According to r²SCAN+rVV10, SrCaSb in I4/mmm (at 600 K) has a frequency at 50% cumulative lattice thermal conductivity for 100 nm grains of 68 cm^-1 and a frequency at 90% cumulative lattice thermal conductivity for 100 nm grains of 172 cm^-1.
At the r²SCAN+rVV10 level, 4H-SnS2 in P63mc (at 300 K) shows a frequency at 50% cumulative lattice thermal conductivity for 100 nm grains of 77 cm^-1 and a frequency at 90% cumulative lattice thermal conductivity for 100 nm grains of 154 cm^-1.
At the DFT (r2SCAN) level, CuAl2O4 in I41/amd (at 600 K) shows a frequency at 50% cumulative lattice thermal conductivity for 100 nm grains of 162 cm^-1 and a frequency at 90% cumulative lattice thermal conductivity for 100 nm grains of 497 cm^-1.
At the DFT (r2SCAN) level, Ba$_3$MgSi$_2$O$_8$ in P-3 (at 300 K) shows a frequency at 50% cumulative lattice thermal conductivity for 100 nm grains of 93 cm^-1 and a frequency at 90% cumulative lattice thermal conductivity for 100 nm grains of 404 cm^-1.
According to r²SCAN+rVV10, ZnIn2Se2S2 in C2 (at 300 K) has a frequency at 50% cumulative lattice thermal conductivity for 100 nm grains of 43 cm^-1 and a frequency at 90% cumulative lattice thermal conductivity for 100 nm grains of 84 cm^-1.
At the r²SCAN+U level, GaSnMoO$_6$ in P4$_2$nm (at 600 K) shows a frequency at 50% cumulative lattice thermal conductivity for 100 nm grains of 106 cm^-1 and a frequency at 90% cumulative lattice thermal conductivity for 100 nm grains of 263 cm^-1.
At the DFT (r2SCAN) level, Ca4NF5 in Immm (at 300 K) shows a frequency at 50% cumulative lattice thermal conductivity for 100 nm grains of 120 cm^-1 and a frequency at 90% cumulative lattice thermal conductivity for 100 nm grains of 292 cm^-1.
According to DFT (r2SCAN), NaGdO$_2$ in I4$_1$/amd (at 300 K) has a frequency at 50% cumulative lattice thermal conductivity for 100 nm grains of 91 cm^-1 and a frequency at 90% cumulative lattice thermal conductivity for 100 nm grains of 303 cm^-1.
At the r²SCAN+rVV10 level, SbTeSe in C2/m (at 300 K) shows a frequency at 50% cumulative lattice thermal conductivity for 100 nm grains of 30 cm^-1 and a frequency at 90% cumulative lattice thermal conductivity for 100 nm grains of 76 cm^-1.
At the DFT (r2SCAN) level, AgBS$_2$ in R3c (at 300 K) shows a frequency at 90% cumulative lattice thermal conductivity for 100 nm grains of 103 cm^-1.
According to DFT (r2SCAN), ferroelectric RbH2PO4 in Fdd2 (at 300 K) has a frequency at 50% cumulative lattice thermal conductivity for 100 nm grains of 48 cm^-1 and a frequency at 90% cumulative lattice thermal conductivity for 100 nm grains of 224 cm^-1.
According to DFT (r2SCAN), SrCu(TeO$_3$)$_2$ in C2/c (at 600 K) has a frequency at 50% cumulative lattice thermal conductivity for 100 nm grains of 51 cm^-1 and a frequency at 90% cumulative lattice thermal conductivity for 100 nm grains of 225 cm^-1.
According to r²SCAN+U, Zn$_3$CoFe$_8$O$_{16}$ in P-4m2 (at 600 K) has a frequency at 50% cumulative lattice thermal conductivity for 100 nm grains of 82 cm^-1 and a frequency at 90% cumulative lattice thermal conductivity for 100 nm grains of 229 cm^-1.
At the r²SCAN+rVV10 level, MoTeS in R3m (at 600 K) shows a frequency at 50% cumulative lattice thermal conductivity for 100 nm grains of 80 cm^-1 and a frequency at 90% cumulative lattice thermal conductivity for 100 nm grains of 136 cm^-1.
At the DFT (r2SCAN) level, Li$_3$LaBi$_2$ in P-3m1 (at 300 K) shows a frequency at 50% cumulative lattice thermal conductivity for 100 nm grains of 47 cm^-1 and a frequency at 90% cumulative lattice thermal conductivity for 100 nm grains of 78 cm^-1.
According to r²SCAN+rVV10, K$_3$Fe$_2$Se$_4$ in Pnma (at 300 K) has a frequency at 50% cumulative lattice thermal conductivity for 100 nm grains of 33 cm^-1 and a frequency at 90% cumulative lattice thermal conductivity for 100 nm grains of 115 cm^-1.
At the DFT (r2SCAN) level, CaIr(BO$_3$)$_2$ in R-3 (at 300 K) shows a frequency at 50% cumulative lattice thermal conductivity for 100 nm grains of 98 cm^-1 and a frequency at 90% cumulative lattice thermal conductivity for 100 nm grains of 224 cm^-1.
According to DFT (r2SCAN), ilmenite CdSnO3 in R-3 (at 300 K) has a frequency at 50% cumulative lattice thermal conductivity for 100 nm grains of 72 cm^-1 and a frequency at 90% cumulative lattice thermal conductivity for 100 nm grains of 181 cm^-1.
According to r²SCAN+rVV10, Ba$_3$Se$_2$S in Immm (at 300 K) has a frequency at 50% cumulative lattice thermal conductivity for 100 nm grains of 58 cm^-1 and a frequency at 90% cumulative lattice thermal conductivity for 100 nm grains of 99 cm^-1.
At the DFT (r2SCAN) level, RbPdAlF$_6$ in Pnma (at 300 K) shows a frequency at 50% cumulative lattice thermal conductivity for 100 nm grains of 204 cm^-1 and a frequency at 90% cumulative lattice thermal conductivity for 100 nm grains of 557 cm^-1.
At the DFT (r2SCAN) level, CuBSe$_2$ in Pna2$_1$ (at 600 K) shows a frequency at 50% cumulative lattice thermal conductivity for 100 nm grains of 52 cm^-1 and a frequency at 90% cumulative lattice thermal conductivity for 100 nm grains of 163 cm^-1.
According to DFT (r2SCAN), ScGaS$_3$ in Pnma (at 600 K) has a frequency at 50% cumulative lattice thermal conductivity for 100 nm grains of 60 cm^-1 and a frequency at 90% cumulative lattice thermal conductivity for 100 nm grains of 143 cm^-1.
According to DFT (r2SCAN), Ta4Ir5Sb5 in I-4 (at 300 K) has a frequency at 50% cumulative lattice thermal conductivity for 100 nm grains of 68 cm^-1 and a frequency at 90% cumulative lattice thermal conductivity for 100 nm grains of 142 cm^-1.
According to r²SCAN+rVV10, CuSc$_5$Te$_8$ in F-43m (at 300 K) has a frequency at 50% cumulative lattice thermal conductivity for 100 nm grains of 35 cm^-1 and a frequency at 90% cumulative lattice thermal conductivity for 100 nm grains of 83 cm^-1.